Task: estimate the DFT (r2SCAN) result for TiNiAs [P-62m].
Answer: main component Vzz of the EFG tensor at Ti -1.05 ×10²¹ V/m², (Vxx − Vyy)/Vzz at the Ti site 0.59, size of the Ti NMR quadrupolar coupling CQ 6.25 MHz, highest Ti NQR frequency 1.29 MHz, main component Vzz of the EFG tensor at Ni -0.45 ×10²¹ V/m² and (Vxx − Vyy)/Vzz at the Ni site 0.80

Q: What does DFT (r2SCAN) give for As-site Si (SiAs) in BaPt2As2 [I4/mmm, no. 139] (site fraction 1/10)?
A: The cell parameter a is 4.692 Å, the lattice parameter c is 9.882 Å, the ⟨dNN⟩ (dopant site, 4-fold coordination) is 2.417 Å and the relative change in volume per atom is -0.411 %.

Q: What does phonons alone in PBEsol, at 300 K give for Y2BC2 [I4/mmm, no. 139]?
A: The electron MFP at room temperature is 5.2 nm.

Task: estimate the r2SCAN+rVV10 result for C4H10I3NOPb [P212121, no. 19].
Answer: energy spacing of the two uppermost valence bands 0.00 eV

Task: estimate the DFT (r2SCAN) result for CePd2Al3 [P6/mmm, no. 191].
Answer: average QTAIM atomic volume of Ce 20.9 Å³, average QTAIM atomic volume of Pd 24.8 Å³ and average QTAIM atomic volume of Al 12.7 Å³

Task: estimate the r2SCAN+U shifted to the HSE06 gap result for BiNiO3 [R3, no. 146].
Answer: calculated absorption onset energy minus bandgap 0.32 eV, optical absorption edge at 10 μm⁻¹ (direct transitions only) 2.05 eV, coefficient of direct absorption for 589 nm light 30 per μm and limiting efficiency of a 0.5-micrometre-thick solar cell based on the direct absorption spectrum 18.7 %

Task: estimate the r2SCAN+rVV10 result for AgAl5S8 [R-3m].
Answer: magnetic moment per atom 0.00 μB/atom

Q: What does hybrid DFT (HSE06) give for LaAlBi2 [P6/mmm, no. 191]?
A: The calculated SOC-corrected band gap is 0.00 eV.